First-principles data

Formula  Symmetry  Functional  Remark  Result
Pb4S2SeTe  R3m  DFT-PBEsol  -  cell volume V (hexagonal axes, 24 atoms) 675.5 Å³
ZrHfO4  I41/a, no. 88  TM  -  conventional cell volume 267.6 Å³; number of atoms in the cell 24; volume per atom 11.15 Å³
Zn5SSe2Te2  I-4m2, no. 119  r²SCAN+D4  -  unit cell volume 479.6 Å³; number of formula units Z 2
BaMg2F6  P-3m1  DFT-PBEsol  -  cell volume 238.5 Å³; number of atoms in the cell 18; volume per atom 13.25 Å³
marcasite-type RuP2  -  DFT-PBEsol  -  conventional cell volume (Z = 2) 85.70 Å³
Mo2S3  P21/m, no. 11  revPBE+D3  -  cell volume V (Z = 2) 155.1 Å³
Co3Pd  Cmmm, no. 65  MACE-MPA-0 (machine-learned potential)  -  unit cell volume (8 atoms) 97.79 Å³
Bi2Mg2Ca  P-3m1, no. 164  DFT-PBEsol  -  unit cell volume (Z = 1) 147.4 Å³; volume per atom 29.48 Å³
V2SiO4  Fd-3m, no. 227  DFT-PBE  -  cell volume (Z = 8) 557.2 Å³; volume per atom 9.950 Å³
Ag8SiS6  Pna21  BEEF-vdW  it relaxed far from the starting structure  unit cell volume 1274 Å³; number of formula units Z 4
NiCo5Ru2  P4/mmm, no. 123  DFT-PBEsol  -  volume of the unit cell 88.56 Å³; number of atoms in the cell 8
Ti5Sb  Cmmm, no. 65  DFT (r2SCAN)  -  cell volume (Z = 2) 212.2 Å³; volume per atom 17.69 Å³
Na2Li2SrP2  R-3m  SG4  -  volume of the unit cell (hexagonal axes, Z = 3) 430.1 Å³
Al2LaSi2  P-3m1, no. 164  DFT (r2SCAN)  -  unit cell volume (5 atoms) 108.8 Å³
SnAs  P63/mmc, no. 194  WC  -  unit-cell volume (4 atoms) 95.03 Å³; volume per atom 23.76 Å³
BeSb2  P-4m2, no. 115  r²SCAN+rVV10  -  volume of the conventional unit cell 70.11 Å³; number of formula units Z 1
HfMo3O8  P3m1  hybrid DFT (HSE06)  -  unit cell volume 136.6 Å³; number of formula units Z 1
VTiC  Cm, no. 8  DFT-PBEsol  -  cell volume (18 atoms) 209.0 Å³; volume per atom 11.61 Å³
ScAl  P21/m  PET-OMat-S (machine-learned potential)  -  unit-cell volume 80.73 Å³; number of formula units Z 2
CrLaOS2  Pnma, no. 62  r²SCAN+rVV10  -  unit cell volume (20 atoms) 349.2 Å³
La2CuSi3  Fmmm  DFT (r2SCAN)  -  unit cell volume 1030 Å³; number of atoms in the cell 48; volume per atom 21.45 Å³
HfTl2Se3  P21/m, no. 11  r²SCAN+rVV10  -  unit cell volume (12 atoms) 333.1 Å³
Mn2Pd2Ni3  C2/m  DFT-PBEsol  -  volume of the unit cell 174.7 Å³; number of atoms in the cell 14
ZnPd3CuHf  R3m, no. 160  N12  -  volume of the conventional unit cell (hexagonal axes) 278.1 Å³; number of formula units Z 3; volume per atom 15.45 Å³
Al2Ag2TeS3  C2, no. 5  r²SCAN+rVV10  -  volume of the unit cell (16 atoms) 367.8 Å³
AlCaAsO  P63mc, no. 186  MS-PBEl  -  unit cell volume 153.6 Å³; number of atoms in the cell 8; volume per atom 19.20 Å³
TiHfO4  Cm, no. 8  DFT (r2SCAN)  -  cell volume V 317.2 Å³; number of atoms in the cell 24
Ta4Nb2CN2  P1  MACE-MPA-0 (machine-learned potential)  -  volume of the conventional unit cell 124.2 Å³; number of atoms in the cell 9; volume per atom 13.80 Å³
AuTa2  I4/mmm, no. 139  DFT (r2SCAN)  -  unit cell volume (6 atoms) 105.6 Å³
InLiTe2  P4/mmm, no. 123  DFT-PBEsol  -  unit cell volume 104.9 Å³; number of formula units Z 1
In5N4As  Imm2, no. 44  SG4  -  unit cell volume (20 atoms) 347.9 Å³; volume per atom 17.40 Å³
RuV2O6  P21  r²SCAN+U  -  unit-cell volume (Z = 4) 362.2 Å³